Calculated properties

## La₁₂GeSi₅ in Immm, #71
r2SCAN results
states at the Fermi level per eV per atom of its element (La 5d): 0.87
states at the Fermi level per eV per atom of its element (La 4f): 0.079
states at the Fermi level per eV per atom of its element (Ge 4s): 0.012
states at the Fermi level per eV per atom of its element (Ge 4p): 0.094
states at the Fermi level per eV per atom of its element (Si 3p): 0.14

## Y5Zn2Se2 in Cmce
r2SCAN results
states at the Fermi level per eV per atom of its element (Y 4d): 1.05
states at the Fermi level per eV per atom of its element (Zn 3d): 0.022
states at the Fermi level per eV per atom of its element (Se 4p): 0.042

## LaPS in Pnma, #62
r2SCAN results
states at the Fermi level per eV per atom of its element (La 5d): 0.001
states at the Fermi level per eV per atom of its element (La 4f): 0.001
states at the Fermi level per eV per atom of its element (P 3p): 0.009
states at the Fermi level per eV per atom of its element (S 3p): 0.001

## Mo4Al3 in I4/mmm
r2SCAN results
states at the Fermi level per eV per atom of its element (Mo 4d): 0.75
states at the Fermi level per eV per atom of its element (Al 3p): 0.079

## Zr₅ZnIn₃ in P6₃/mcm, #193
r2SCAN results
states at the Fermi level per eV per atom of its element (Zr 4d): 1.03
states at the Fermi level per eV per atom of its element (Zn 3d): 0.013
states at the Fermi level per eV per atom of its element (In 5s): 0.017
states at the Fermi level per eV per atom of its element (In 5p): 0.28

## AgPdTeO6 in P-31c
r2SCAN results
states at the Fermi level per eV per atom of its element (Ag 4d): 1.17
states at the Fermi level per eV per atom of its element (Pd 4d): 0.23
states at the Fermi level per eV per atom of its element (Te 5s): 0.007
states at the Fermi level per eV per atom of its element (Te 5p): 0.039
states at the Fermi level per eV per atom of its element (O 2p): 0.21

## Mn₂RuZnN in P4/mmm, #123
r2SCAN results
states at the Fermi level per eV per atom of its element (Mn 3d): 0.49
states at the Fermi level per eV per atom of its element (Ru 4d): 1.37
states at the Fermi level per eV per atom of its element (Zn 3d): 0.011
states at the Fermi level per eV per atom of its element (N 2p): 0.30

## Ti4Au3Sn2 in C2/m
r2SCAN results
states at the Fermi level per eV per atom of its element (Ti 3d): 0.55
states at the Fermi level per eV per atom of its element (Au 5d): 0.060
states at the Fermi level per eV per atom of its element (Sn 5s): 0.021
states at the Fermi level per eV per atom of its element (Sn 5p): 0.11

## Rh₅Ir₄Pt in P4/mmm, #123
r2SCAN results
states at the Fermi level per eV per atom of its element (Rh 4d): 1.10
states at the Fermi level per eV per atom of its element (Ir 5d): 1.02
states at the Fermi level per eV per atom of its element (Pt 5d): 0.82

## Y₈IrGe₃Te₄ in R3̄m, #166
r²SCAN+rVV10 results
states at the Fermi level per eV per atom of its element (Y 4d): 0.56
states at the Fermi level per eV per atom of its element (Ir 5d): 0.11
states at the Fermi level per eV per atom of its element (Ge 4s): 0.005
states at the Fermi level per eV per atom of its element (Ge 4p): 0.12
states at the Fermi level per eV per atom of its element (Te 5s): 0.010
states at the Fermi level per eV per atom of its element (Te 5p): 0.040

## Ta₂Nb₃B₆ in Cmmm, #65
r2SCAN results
states at the Fermi level per eV per atom of its element (Ta 5d): 0.41
states at the Fermi level per eV per atom of its element (Nb 4d): 0.48
states at the Fermi level per eV per atom of its element (B 2p): 0.060

## Fe₂CoGe in P4/mmm, #123
r2SCAN results
states at the Fermi level per eV per atom of its element (Fe 3d): 0.53
states at the Fermi level per eV per atom of its element (Co 3d): 0.90
states at the Fermi level per eV per atom of its element (Ge 4s): 0.045
states at the Fermi level per eV per atom of its element (Ge 4p): 0.28